[r2SCAN meta-GGA] orthorhombic TlBF4 (space group No. 62): isochoric specific heat capacity (298 K) = 0.376 J/g·K
[r2SCAN meta-GGA] Pd2InBi (space group Pbcm): Re ε_r at 633 nm wavelength = -12, imaginary part of the dielectric function at 633 nm = 14
[r²SCAN+rVV10] GaSb (110) [F-43m]/MoTe2 (0001) [P63/mmc]: ideal work of separation (W_sep) = 0.24 J m-2, minimum interfacial distance = 3.74 Å, interfacial dipole = -0.01 eV
[HSE06 hybrid DFT] triclinic C13H11CdNO7 (space group No. 2): calculated band gap E_g = 3.92 eV
[HSE06 hybrid DFT] K2CdZn2O4 (space group C2/m): calculated direct gap E_g^dir = 2.58 eV, calculated band gap with SOC = 2.58 eV
[HSE06 hybrid DFT] rhombohedral ZnCrB2O6 (space group No. 148): largest sphere-integrated Cr moment magnitude = 1.76 Bohr magnetons
[MACE-MPA-0 (machine-learned potential)] tetragonal Li2MgGeS4 (space group No. 121): mean atomic volume = 21.1 Å³/atom
[r2SCAN meta-GGA] cubic intermetallic MgTiIrGa (space group No. 216), at 300 K: median mean free path Λ of thermal energy carriers = 26 nm, thermal-conductivity-weighted median phonon group velocity = 2.5 km s⁻¹, median lifetime of heat-carrying phonons = 10 ps
[r²SCAN with HSE06 band edges] orthorhombic potassium cadmium oxide K2CdO2 (space group No. 60), nitrogen-on-oxygen substitution (NO), in the growth that favours it most: defect formation energy of the +1 charge state for E_F at the valence band edge = 2.15 eV, defect formation energy of the 0 charge state for E_F at the valence band edge = 2.97 eV, defect formation energy of the -1 charge state for E_F at the valence band edge = 5.29 eV
[r2SCAN meta-GGA] orthorhombic Ni3Cr3Ca2SrP6 (space group No. 22), at 3 GPa: DOS near E_F (about ±0.4 eV) = 0.574 states/eV per atom
[r²SCAN+rVV10 shifted to the HSE06 gap] tetragonal IrRb2Br4F2 (space group No. 139): long-wavelength refractive index = 1.89, clamped-ion dielectric permittivity ε(∞) = 3.57, refractive index at 589 nm = 1.77, optical birefringence (λ → ∞) = 0.192, Δn at 589 nm = 0.379, direct-transition absorption onset at α = 1 × 10⁴ cm⁻¹ = 1.77 eV
[DFT (PBEsol)] Ca2CuZn3 (space group R-3m): lowest zone-center optical phonon frequency (negative if imaginary) = 103.8 cm^-1, phonon resistivity ρ_ph perpendicular to c at T = 300 K = 14.48 μΩ-cm, phonon contribution to the c-axis resistivity at 300 K = 17.31 μΩ-cm, total EPC strength λ = 0.398, electron mean free path at 300 K = 7.842 nm
[r²SCAN+rVV10 with HSE06 band edges] monoclinic rubidium titanium bromide RbTi2Br9 (space group No. 13), vacant rubidium site (VRb), in equilibrium with the phases into which the crystal would decompose (remark: further charges may be stable): formation energy ΔE_f with the Fermi level at the center of the bandgap = 1.03 eV
[r2SCAN meta-GGA] hexagonal intermetallic RuRh (space group No. 187): mean Bader charge on ruthenium atoms = 0.10 e, mean Bader charge on rhodium atoms = -0.10 e
[r2SCAN meta-GGA] rhombohedral intermetallic Ba3Pt7Al2 (space group No. 166): Ba 5d partial density of states at the Fermi level per eV per Ba atom = 0.33, Pt 5d partial density of states at the Fermi level per eV per Pt atom = 0.22, Al 3p partial density of states at the Fermi level per eV per Al atom = 0.33
[r²SCAN+SOC] tetragonal lutetium telluride LuTe (space group No. 129): DOS near E_F (about ±0.2 eV) = 0.504 states/eV per atom, average Fermi velocity = 4.874 10⁵ m/s